Simulation summary

formula, symmetry, functional, remark, result
TaSb2, C2/m, DFT (r2SCAN), -, unit-cell volume 273.3 Å³; number of formula units Z 4; volume per atom 22.78 Å³
MgCdHg4Te6, P3m1, GAM, -, unit-cell volume (12 atoms) 464.5 Å³
FeSi-type PdGa, -, DFT (r2SCAN), -, unit-cell volume 118.0 Å³; number of atoms in the cell 8
CsCu2PaSe4, P2/m, DFT (r2SCAN), -, unit-cell volume 226.8 Å³; number of atoms in the cell 8
Gd2Mn2O5S2, I4/mmm, DFT (r2SCAN), -, unit-cell volume 316.6 Å³; number of atoms in the cell 22
Ti4RuAlC2, P-6m2, HSE12s, -, unit-cell volume (8 atoms) 103.7 Å³
UNI2, Immm, r²SCAN+rVV10, -, unit-cell volume (8 atoms) 259.3 Å³; volume per atom 32.41 Å³
Ca3MoO6, R-3, hybrid DFT (HSE06), -, unit-cell volume (hexagonal axes) 830.9 Å³; number of atoms in the cell 60
IrCo6Ni5, Cmmm, DFT (PBEsol), -, unit-cell volume (24 atoms) 258.5 Å³
SiBiI, P3m1, rev-vdW-DF2, -, unit-cell volume 90.78 Å³; number of atoms in the cell 3; volume per atom 30.26 Å³
TiW4, P-1, DFT (PBEsol), -, unit-cell volume (5 atoms) 77.93 Å³; volume per atom 15.59 Å³
LiBiCl4, Cmmm, r²SCAN+rVV10, -, unit-cell volume (Z = 2) 309.4 Å³
PbSnS2, R3m, hybrid DFT (HSE06), -, unit-cell volume (hexagonal axes) 324.2 Å³; number of atoms in the cell 12
FrOCN, Ima2, DFT (r2SCAN), -, unit-cell volume 363.7 Å³; number of atoms in the cell 16; volume per atom 22.73 Å³
In3Te2, C2/m, hybrid DFT (HSE06), -, unit-cell volume 311.1 Å³; number of atoms in the cell 10
Sr4In3, R-3, DFT (r2SCAN), -, "unit-cell volume (hexagonal axes, Z = 6) 1479 Å³"
TlIrS2, P63/mmc, r²SCAN+rVV10, -, unit-cell volume 160.6 Å³; number of atoms in the cell 8; volume per atom 20.08 Å³
ZnGeBiAs, R3m, r²SCAN+rVV10, -, "unit-cell volume (hexagonal axes, Z = 3) 317.3 Å³"
K4CaI6, R-3c, r²SCAN+rVV10, -, "unit-cell volume (hexagonal axes, 66 atoms) 2736 Å³; volume per atom 41.46 Å³"
BaLaZn2Ga2, P-3m1, DFT (r2SCAN), -, unit-cell volume 154.0 Å³; number of atoms in the cell 6
VWO5, Pmn21, DFT (PBEsol), -, unit-cell volume 175.4 Å³; number of formula units Z 2
SrSnS2, R-3m, r²SCAN+rVV10, -, unit-cell volume (hexagonal axes) 313.6 Å³; number of atoms in the cell 12
RbBa2SiO4F, I4/mcm, DFT (r2SCAN), -, unit-cell volume (Z = 4) 610.6 Å³; volume per atom 16.96 Å³
Sc2InN3, I4/mmm, DFT (r2SCAN), -, unit-cell volume 142.8 Å³; number of atoms in the cell 12
BaB6, Pm-3m, DFT (LDA), -, unit-cell volume (Z = 1) 74.48 Å³
FeNbO4, Cmmm, DFT (PBEsol), not the ground state, unit-cell volume (12 atoms) 132.2 Å³
K2BaAuBO3, P63/mmc, DFT (r2SCAN), -, unit-cell volume (16 atoms) 363.8 Å³
Be2TiN2, P63/mmc, r²SCANh, -, unit-cell volume 74.90 Å³; number of atoms in the cell 10
Nb2BiS6, C2/m, DFT (PBEsol), -, unit-cell volume (18 atoms) 409.0 Å³
La2NiZnB, P4/mmm, optB86b-vdW, -, unit-cell volume (5 atoms) 110.4 Å³; volume per atom 22.08 Å³
Ba3Sr3SnGeO2, R-3m, OFR2, -, "unit-cell volume (hexagonal axes, 30 atoms) 849.0 Å³"
In4Al4NAs7, R3m, DFT (PBEsol), -, "unit-cell volume (hexagonal axes, Z = 3) 1137 Å³; volume per atom 23.68 Å³"